DFT results

Y2Pd15Ag2 [R-3m] was studied in r²SCAN, where its interband ε_2 at 3 eV equals 13 and its interband ε_2 at 5 eV equals 4.9.
Zr5Si2Sb2 [Cmce] was studied in r²SCAN, where its interband ε_2 at 0.5 eV equals 61, its interband ε_2 at 0.75 eV equals 46, its interband ε_2 at 1 eV equals 38, its interband ε_2 at 1.25 eV equals 27, its interband ε_2 at 1.5 eV equals 21 and its interband ε_2 at 2 eV equals 14.
Within r²SCAN, HfTiN [Pmn21] is found to have an interband ε_2 at 0.5 eV of 32, an interband ε_2 at 0.75 eV of 32, an interband ε_2 at 1 eV of 25, an interband ε_2 at 1.25 eV of 20, an interband ε_2 at 1.5 eV of 17 and an interband ε_2 at 2 eV of 17.
Ca3Ag3In8 [Immm] was studied in r²SCAN, where its interband ε_2 at 3 eV equals 13 and its interband ε_2 at 5 eV equals 4.2.
Zr3PdAl3Ge2 [P-62m] was studied in r²SCAN, where its interband ε_2 at 3 eV equals 18 and its interband ε_2 at 5 eV equals 11.
La2Pd3Al [P63/mmc] was studied in r²SCAN, where its interband ε_2 at 0.5 eV equals 92, its interband ε_2 at 0.75 eV equals 61, its interband ε_2 at 1 eV equals 35, its interband ε_2 at 1.25 eV equals 29, its interband ε_2 at 1.5 eV equals 32 and its interband ε_2 at 2 eV equals 21.
Within r²SCAN, Ba4PdSi3 [Pmm2] is found to have an interband ε_2 at 0.5 eV of 19, an interband ε_2 at 0.75 eV of 19, an interband ε_2 at 1 eV of 18, an interband ε_2 at 1.25 eV of 13, an interband ε_2 at 1.5 eV of 12 and an interband ε_2 at 2 eV of 12.
Within r²SCAN, CuAuZn2 [Pmmn] is found to have an interband ε_2 at 0.5 eV of 66, an interband ε_2 at 0.75 eV of 24, an interband ε_2 at 1 eV of 17, an interband ε_2 at 1.25 eV of 9.3, an interband ε_2 at 1.5 eV of 6.4 and an interband ε_2 at 2 eV of 6.9.
Mg2Pd2Sn [P4/mbm] was studied in r²SCAN, where its interband ε_2 at 0.5 eV equals 80, its interband ε_2 at 0.75 eV equals 70, its interband ε_2 at 1 eV equals 42, its interband ε_2 at 1.25 eV equals 36, its interband ε_2 at 1.5 eV equals 34 and its interband ε_2 at 2 eV equals 14.
Within r²SCAN, Mg2Pd5GeSi2 [P4/mbm] is found to have an interband ε_2 at 3 eV of 8.0 and an interband ε_2 at 5 eV of 6.6.
Within r²SCAN, Nb3VRu [C2/m] is found to have an interband ε_2 at 3 eV of 22 and an interband ε_2 at 5 eV of 15.
Within r²SCAN, Zr2RhPt5 [Pbam] is found to have an interband ε_2 at 0.5 eV of 12, an interband ε_2 at 0.75 eV of 20, an interband ε_2 at 1 eV of 16, an interband ε_2 at 1.25 eV of 19, an interband ε_2 at 1.5 eV of 29 and an interband ε_2 at 2 eV of 27.
Within r²SCAN, CaLaGa2 [Amm2] is found to have an interband ε_2 at 0.5 eV of 32, an interband ε_2 at 0.75 eV of 26, an interband ε_2 at 1 eV of 18, an interband ε_2 at 1.25 eV of 25, an interband ε_2 at 1.5 eV of 23 and an interband ε_2 at 2 eV of 19.
Within r²SCAN, Ti6FePd [C2/m] is found to have an interband ε_2 at 0.5 eV of 63, an interband ε_2 at 0.75 eV of 49, an interband ε_2 at 1 eV of 45, an interband ε_2 at 1.25 eV of 39, an interband ε_2 at 1.5 eV of 37 and an interband ε_2 at 2 eV of 27.
Within r²SCAN, Ca3ZnSc3S8 [R-3m] is found to have an interband ε_2 at 0.5 eV of 0.28, an interband ε_2 at 0.75 eV of 0.12, an interband ε_2 at 1 eV of 0.81, an interband ε_2 at 1.25 eV of 0.48, an interband ε_2 at 1.5 eV of 0.19 and an interband ε_2 at 2 eV of 0.22.
Within r2SCAN+rVV10, AgAu2SiTe4 [I-42m] is found to have an interband ε_2 at 0.5 eV of 15, an interband ε_2 at 0.75 eV of 14, an interband ε_2 at 1 eV of 6.5, an interband ε_2 at 1.25 eV of 3.6, an interband ε_2 at 1.5 eV of 4.6 and an interband ε_2 at 2 eV of 6.0.